zinc-blende AlAs in F-43m, #216, aluminum vacancy (V_Al) by HSE06 (remark: v_Al can rearrange into a lower defect; another spin is within 0.1 eV) -> spin magnetic moment in the 0 charge state 3 μ_B, spin magnetic moment in the -1 charge state 2 μ_B
wurtzite AlN in P63mc, Li on Al's site next to Li on Al's site by HSE06 (remark: Li_Al–Li_Al(-4) may not be converged; Li_Al–Li_Al can rearrange into a lower defect) -> spin magnetic moment in the -4 charge state 0 μ_B
CaF2 in Fm-3m, vacancy of Ca next to interstitial F by HSE06 (remark: the host may rearrange around v_Ca–F_i(+1); another spin is within 0.1 eV) -> spin magnetic moment in the +1 charge state 2 μ_B
2H-MoS2 in P63/mmc, #194, hydrogen–fluorine complex (H_i–F_S) by HSE06 -> spin magnetic moment in the +2 charge state 0 μ_B, spin magnetic moment in the 0 charge state 0 μ_B, spin magnetic moment in the -1 charge state 1 μ_B
monoclinic HfO2 in P21/c, #14, nitrogen–barium complex (N_O–Ba_Hf) by HSE06 (remark: the host may rearrange around Ba_Hf–N_O(+3)) -> spin magnetic moment in the +3 charge state 0 μ_B
hexagonal La2O3 in P-3m1, Sr on La's site next to interstitial H by HSE06 -> spin magnetic moment in the 0 charge state 0 μ_B, spin magnetic moment in the -2 charge state 0 μ_B
theta-Al2O3 in C2/m, Al vacancy by HSE06 (remark: another spin is within 0.1 eV) -> spin magnetic moment in the 0 charge state 3 μ_B
2H-Se2W, oxygen–molybdenum complex (O_Se–Mo_W) by HSE06 -> spin magnetic moment in the 0 charge state 0 μ_B
β-N4Si3, vacancy–aluminum complex (V_N–Al_Si) by HSE06 -> spin magnetic moment in the +2 charge state 0 μ_B, spin magnetic moment in the 0 charge state 0 μ_B, spin magnetic moment in the -1 charge state 1 μ_B, spin magnetic moment in the -2 charge state 0 μ_B
rutile SnO2 in P42/mnm, Zn on Sn's site by HSE06 (remark: the host may rearrange around Zn_Sn(+2)) -> spin magnetic moment in the +2 charge state 4 μ_B
quartz (O2Si) in P3221, #154, nitrogen–nitrogen complex (N_O–N_O) by HSE06 (remark: the host may rearrange around N_O–N_O(+3); N_O–N_O(+3) may not be converged) -> spin magnetic moment in the +3 charge state 1 μ_B
zircon (O4SiZr), hydrogen–vacancy complex (H_i–V_O) by HSE06 (remark: the atom fills the vacancy) -> spin magnetic moment in the +1 charge state 0 μ_B
MgO in Fm-3m, N on O's site next to a vacancy of Mg by HSE06 (remark: N_O–v_Mg(+5) may not be converged; N_O–v_Mg can rearrange into a lower defect) -> spin magnetic moment in the +5 charge state 0 μ_B
rhombohedral AlLaO3 in R-3c, #167, vacancy–calcium complex (V_O–Ca_La) by HSE06 (remark: a level of Ca_La–v_O may be missing) -> spin magnetic moment in the +2 charge state 1 μ_B, spin magnetic moment in the +1 charge state 0 μ_B, spin magnetic moment in the 0 charge state 1 μ_B, spin magnetic moment in the -1 charge state 0 μ_B
3C-GaP, tellurium–tellurium complex (Te_P–Te_P) by HSE06 (remark: the host may rearrange around Te_P–Te_P(0)) -> spin magnetic moment in the 0 charge state 0 μ_B
cubic O3Y2 in Ia-3, #206, nitrogen–fluorine complex (N_O–F_O) by HSE06 (remark: F_O–N_O(+5) may not be converged) -> spin magnetic moment in the +5 charge state 1 μ_B
wurtzite GaN in P63mc, Li on Ga's site next to Li on Ga's site by HSE06 (remark: the host may rearrange around Li_Ga–Li_Ga(0)) -> spin magnetic moment in the 0 charge state 0 μ_B
monoclinic ZrO2 in P21/c, Ca on Zr's site next to Si on Zr's site by HSE06 (remark: the host may rearrange around Ca_Zr–Si_Zr(0)) -> spin magnetic moment in the 0 charge state 0 μ_B
GaInO4Zn in P2/m, #10, nitrogen on the oxygen site (N_O), compositionally ordered alloy by HSE06 (remark: N_O(+5) may not be converged) -> spin magnetic moment in the +5 charge state 0 μ_B
anatase TiO2 in I41/amd, Nb on Ti's site next to a vacancy of Ti by HSE06 -> spin magnetic moment in the -3 charge state 0 μ_B
diamond cubic Si in Fd-3m, Sb on Si's site next to interstitial Si by HSE06 (remark: the host may rearrange around Sb_Si–Si_i(-1)) -> spin magnetic moment in the -1 charge state 0 μ_B
zinc-blende ZnS in F-43m, Ag on Zn's site next to Al on Zn's site by HSE06 -> spin magnetic moment in the +1 charge state 1 μ_B, spin magnetic moment in the 0 charge state 0 μ_B
alpha-Ge, oxygen–silicon complex (O_i–Si_Ge) by HSE06 -> spin magnetic moment in the 0 charge state 0 μ_B